Ba3ZrSn2O9 in P-3m1 by SevenNet-l3i5 (machine-learned potential) → volume of the conventional unit cell (Z = 1) 223.4 Å³, volume per atom 14.89 Å³
PtCo2RuAl4 in I4/mmm by PET-OMat-S (machine-learned potential) → volume of the conventional unit cell (Z = 4) 412.0 Å³
Ba2Fe3As4 in Ibam by PBE → unit cell volume 832.7 Å³, number of formula units Z 4
Ga3AlAs2N2 in Cmm2 by r2SCAN → cell volume V 259.8 Å³, number of formula units Z 2
Sn3ZnO4 in Amm2 by r2SCAN+rVV10 → unit cell volume 272.9 Å³, number of atoms in the cell 16, volume per atom 17.06 Å³
BeZn3Te3S in Cm by WC → cell volume 382.4 Å³, number of formula units Z 2
CuAlSi2N4 in I-4 by r2SCAN → conventional cell volume (Z = 2) 156.8 Å³
La2Rh2PdSn3 in Amm2 by r2SCAN → unit cell volume 377.8 Å³, number of formula units Z 2
Mg2Hf2Pt3 in R-3m by PBEsol → unit cell volume (hexagonal axes) 392.1 Å³, number of atoms in the cell 21
CoTaSe2Te2 in P-6m2 by r2SCAN+rVV10 → unit cell volume (6 atoms) 136.0 Å³, volume per atom 22.67 Å³
In7AlP6Sb2 in Pm by BLYP → unit cell volume 479.5 Å³, number of formula units Z 1
Tl4AsBi3 in P-43m by PBEsol → conventional cell volume 300.8 Å³, number of formula units Z 1
CdZnSe2 in R3m by LDA → unit cell volume (hexagonal axes) 290.0 Å³, number of formula units Z 3, volume per atom 24.17 Å³
YRh2PtB in P4/mmm by PET-OMat-S (machine-learned potential) → volume of the unit cell 75.81 Å³, number of atoms in the cell 5
BaSrTiTe4 in P21/m by PBEsol → unit cell volume 490.5 Å³, number of formula units Z 2, volume per atom 35.04 Å³
ScGaN2 in Pmc21 by PBEsol → volume of the conventional unit cell 101.4 Å³, number of formula units Z 2
UNpN2 in R-3m by r2SCAN → cell volume (hexagonal axes, Z = 3) 176.9 Å³
Al4As3P in P-43m by GFN1-xTB (tight binding) → unit-cell volume 172.3 Å³, number of formula units Z 1
SrV2MoO8 in C2/m by r2SCAN → unit cell volume 359.8 Å³, number of formula units Z 2
RbIn3 in P4/nmm by r2SCAN+rVV10 → conventional cell volume 517.4 Å³, number of formula units Z 4, volume per atom 32.34 Å³
distrontium germanide (Sr2Ge) in Fm-3m by SevenNet-0 (machine-learned potential) → unit cell volume (12 atoms) 450.1 Å³
SrCaTi2O6 in Fm-3m by RPBE → cell volume (40 atoms) 493.2 Å³
LaSbO4 in I41/a by HISS → cell volume V (Z = 4) 339.4 Å³
magnesium cyanamide (MgCN2) in R-3m by r2SCAN+rVV10 → volume of the conventional unit cell (hexagonal axes) 129.1 Å³, number of atoms in the cell 12, volume per atom 10.76 Å³
FeCoPd4Ni10 in C2/m by EAM (force field) → unit cell volume (32 atoms) 393.6 Å³
rutile zinc difluoride by r2SCAN → conventional cell volume 69.17 Å³, number of formula units Z 2
SrIr4B4 in P42/n by PBEsol → volume of the unit cell (Z = 2) 230.9 Å³
BaPd in P63/mmc by PBE → cell volume V (Z = 2) 127.2 Å³
K3AlP2 in Ibam by PET-MAD-S 1.6 (machine-learned potential) → volume of the conventional unit cell 694.5 Å³, number of atoms in the cell 24, volume per atom 28.94 Å³
GaAlS3 in Cmc21 by HSE06+D3(BJ) → unit-cell volume (Z = 4) 375.4 Å³
BiTiNbO6 in Pna21 by HSE06 → unit cell volume 442.4 Å³, number of formula units Z 4
Ge2N2O in Cmc21 by PBE → unit cell volume (20 atoms) 286.6 Å³